Calculated properties

Within r²SCAN+DMFT at 600 K, Mo2O3 (space group Pbcn) is found to have a magnetic ions' share of the states at the poorer edge of the gap by DMFT, taken as 0 if there is no gap or a wide band sets it of 0.00 %. MgZnNiF6 (space group P-31c) (evaluated at temperature T = 300 K) was studied in r²SCAN+U, where its median free path (heat carriers) equals 36 nm, its median speed (heat carriers) equals 3.1 km/s and its median lifetime (heat carriers) equals 9.1 ps. Rb2Tb2PuS6 (space group C2/m) was studied in r²SCAN+rVV10 (remark: 4f levels left out), where its calculated band gap equals 0.89 eV. Within r²SCAN with spin–orbit coupling, electrons in L12 LuAl3 (space group Pm-3m) (remark: The undoped crystal's own electrons and holes change the coefficient by 10 μV/K or more up to 10²¹ per cm³ at 300 K, up to 10²¹ at 600 K and up to 10²¹ at 900 K, and the second set's often at heavier doping and lower temperature too. Those values, of which some even have their sign reversed, hang on the overlap, and on giving electrons and holes the same relaxation time. r2SCAN can close a real gap. HSE06 gives these bands no gap) is found to have a Seebeck coefficient at 300 K (doping 1e+18 per cm³) of 0 μV/K, a Seebeck coefficient at 300 K (doping 1e+19 per cm³) of 0 μV/K, a Seebeck coefficient at 300 K (doping 1e+20 per cm³) of 0 μV/K and a Seebeck coefficient at 300 K (doping 1e+21 per cm³) of 1 μV/K. Within DFT-r2SCAN, Fe3Ga2Si4 (space group Cmcm) is found to have a shear modulus of 117 GPa and a Young's modulus of 290 GPa. Rb2MnCl6 (space group Fm-3m) was studied in r²SCAN with spin–orbit coupling, where its magnetic anisotropy constant equals -0.0072 MJ/m³ and its magnetic anisotropy energy equals -0.010 meV per magnetic atom. Within r²SCAN with spin–orbit coupling, Zn3Al2SeS5 (space group R3) is found to have a r2SCAN gap with the coupling of 2.87 eV. Within r²SCAN+rVV10, Ba2SnBiP (space group P2_1/m) is found to have a field gradient Vzz (Sn) of -14.4 ×10²¹ V/m², a field gradient's asymmetry (Sn) of 0.56, a field gradient Vzz (Bi) of -60.8 ×10²¹ V/m², a field gradient's asymmetry (Bi) of 0.48, a quadrupole coupling size (Bi) of 620 MHz and a highest NQR line (Bi) of 101 MHz. V2Mn4Ga3C3 (space group C2/c) was studied in DFT-r2SCAN, where its mean Bader charge (V) equals 1.30 e, its mean Bader charge (Mn) equals 0.80 e, its mean Bader charge (Ga) equals -0.40 e and its mean Bader charge (C) equals -1.54 e. Within DFT-r2SCAN, pyrite-type PdN2 (space group Pa-3) is found to have a mean Bader charge (Pd) of 0.77 e and a mean Bader charge (N) of -0.38 e. Ge4SeS3 (space group Pm) was studied in r²SCAN+rVV10, where its highest mode slope equals 6.5 cm-1/GPa, its highest mode Gruneisen parameter equals 0.42, its least Gruneisen parameter of modes from 50 cm-1 equals 0.08 and its bulk modulus equals 21 GPa. Within r²SCAN with HSE06 band edges, Nb on the Hf site in HfS2 (space group Fd-3m) is found to have an emission width at 300 K (hole capture at charge 0) of 0.33 eV.